Computed values

* Pt3Se (Cmcm): r²SCAN cell volume per atom 17 Å³/atom
* La2BaO4 (Cmcm): r²SCAN CBM effective mass 0.76 mₑ
* CuTiSi (Pnma): r²SCAN averaged Ti self-IFC 156 N/m, averaged Cu self-IFC 139 N/m, averaged Si self-IFC 196 N/m
* IrMgLa2Sr (P4/mmm): r²SCAN worst-axis resistivity scaling figure of merit ρ_0 × λ 37.6 ×10⁻¹⁶ Ω m²
* SnPt2S6 (C2/m), Pt self-interstitial (Pt_i), in the growth that favours it most: r²SCAN+rVV10 with HSE06 band edges defect formation energy E^f for a mid-gap Fermi level 1.92 eV
* wurtzite ZnO, N–N defect pair (N_O–N_O): HSE06 (remark: the host may rearrange around N_O–N_O(+3); shallow levels aren't counted) most positive stable net charge 3 e
* NbCsN2 (Fd-3m), electrons as charge carriers: HSE06 with spin–orbit coupling highest power factor normalised by the relaxation time at 600 K with a Seebeck coefficient of magnitude no less than 100 microvolts per K 15 ×10¹⁰ W/(m K² s)
* Ca3N2 (R-3c), Li incorporated on the Ca sublattice (Li_Ca), in the growth that favours it most: r²SCAN with HSE06 band edges energy of formation for net charge +2 with the electron chemical potential at the VBM 0.63 eV, energy of formation for net charge -1 with the electron chemical potential at the VBM 2.57 eV
* SnGa3In4Ba2 (P-4m2): r²SCAN g(E_F) 0.23 per eV per atom
* SrDy2S4 (Pnma): r²SCAN root-mean-square displacement of sulfur atoms along a at 298 K 0.097 Å, rms displacement of S along the b axis at 298 K 0.085 Å, u_rms of S along c at 298 K 0.092 Å
* Zn9Mg2Ca3 (Immm): r²SCAN cell volume per atom 19 Å³/atom
* Ba2CuMnAl2F14 (C2/c): HSE06 theoretical bandgap 4.3 eV
* Bi2Pd4Hf3Sb2 (I-42m): r²SCAN bulk modulus B_0 109 GPa
* ZnCuPt4 (P4/mmm): r²SCAN shortest Pt–Cu bond length 2.64 Å, shortest Pt–Zn bond length 2.66 Å
* BaCoBi2 (Cmcm), spins alternating (100) planes: PBEsol net magnetic moment μ 0.0 Bohr magnetons per atom
* TlPu(AsO4)2 (C2/m): r²SCAN shifted to the HSE06 gap theoretical excess of the optical onset over the energy gap 0.12 eV, optical absorption edge at 10 μm⁻¹ (direct transitions only) 2.98 eV, α at 589 nm (direct transitions only) 1.2 per μm, ideal solar cell efficiency η (thickness L = 0.5 μm, direct absorption) 19.6 %
* monoclinic HfO2 (P2_1/c), Nb–vacancy defect pair (Nb_Hf–V_Hf): r²SCAN (remark: the host may rearrange around Nb_Hf–v_Hf(+1); Nb_Hf–v_Hf can rearrange into a lower defect) transition level ε(+/3−) measured from the VBM 0.97 eV
* NbAgS4 (P1): r²SCAN energy spacing of the two uppermost valence bands 0.11 eV
* NaAg2PuCl6 (R-3): r²SCAN+U Pu magnetic moment 4.73 μ_B
* Fm-3m LiF (100)/Fddd Ag2SO4 (011) interface: r²SCAN+rVV10 with HSE06 band edges valence band offset of LiF with respect to Ag2SO4 -2.69 eV, conduction band offset of LiF with respect to Ag2SO4 6.00 eV
* a-Ge33Te39Se28 (at.%): r²SCAN+rVV10 (remark: a learned potential made the glass) density 4.99 g/cm3
* AgPd3Mn2 (P4/mmm): r²SCAN shortest Mn–Pd bond length 2.66 Å, shortest Pd–Ag bond length 2.86 Å
* ZnFe5Ta4 (P4/mmm): r²SCAN PDOS(E_F) of tantalum 5d orbitals per eV per atom of Ta 0.42, PDOS(E_F) of iron 3d orbitals per eV per atom of Fe 0.50, PDOS(E_F) of zinc 3d orbitals per eV per atom of Zn 0.013
* Ti2Ni2InBi (I-42d): r²SCAN average high-frequency dielectric constant ε_∞ 23.88